Computed values

When TaPt3 (Pm-3m) is calculated with LAK, the cell volume V (4 atoms) is 64.74 Å³.